DFT results

At the r²SCAN+rVV10 level, K₅Ge₂Se₅ in P1̄ shows an atomic volume of 30.9 Å³ per atom. According to r²SCAN+rVV10, Tl₃La₂MnS₆ in C2/m has an atomic volume of 26.1 Å³ per atom. According to r2SCAN meta-GGA, Sc₂PdAg in Fm3̄m has an atomic volume of 18.8 Å³ per atom. According to EAM (force field), W5Al in C2/m has an atomic volume of 16.2 Å³ per atom. According to r2SCAN meta-GGA, GaAlP₂ in P4̄m2 has an atomic volume of 20.4 Å³ per atom. At the DFT (PBEsol) level, CsCl₂ in I4/mmm (-0.5% axial strain in the [100] direction) shows an atomic volume of 37.5 Å³ per atom. According to r²SCAN+D3(BJ)-ATM+SOC, BaSrGaGe in Amm2 has an atomic volume of 31.9 Å³ per atom. According to r2SCAN meta-GGA, RbV₂AsO₈ in P3̄ has an atomic volume of 14.9 Å³ per atom. At the DFT (PBEsol) level, Cd4Zn2SeS3Te2 in C2 shows an atomic volume of 26.1 Å³ per atom. At the r²SCAN+U level, LiCuPu₂O₈ in Cmmm shows an atomic volume of 11.9 Å³ per atom. According to revTPSS, Sc₄Mo₃ in R3̄ has an atomic volume of 18.9 Å³ per atom. At the PET-OMAD-S (machine-learned potential) level, CuAlSTe in I2₁2₁2₁ shows an atomic volume of 22.1 Å³ per atom.